DFT results

## Zr2Co3Ni4 (Fmmm)
r²SCAN results
formation energy relative to the convex hull: 14 meV per atom
atomisation energy per atom: 5.23 eV/atom
N(EF): 0.61 per eV per atom
bare linear specific-heat coefficient γb: 12.96 mJ/(mol K²)
ρ: 8.55 g cm⁻³